Simulation summary

When tetragonal Sc₂Cu₂Ba₃O₅S₂ [I4/mmm] is calculated with DFT-r2SCAN, the 298 K rms displacement ⟨u_c²⟩^(1/2) of oxygen atoms is 0.110 Å, the r.m.s. amplitude of thermal vibration of O transverse to the c-axis at T = 298 K is 0.085 Å, the 298 K rms displacement ⟨u_c²⟩^(1/2) of sulfur atoms is 0.109 Å and the r.m.s. amplitude of thermal vibration of S transverse to the c-axis at T = 298 K is 0.095 Å.

We ran DFT-HSE06 on Ba2Sc2O5 [Pbam] and found that its electronic contribution to the dielectric constant is 3.85, its refraction index is 1.96, its n_max − n_min is 0.019, its below-gap reflectance is 0.105 and its electronic polarizability is 16.4 Å³ per formula unit.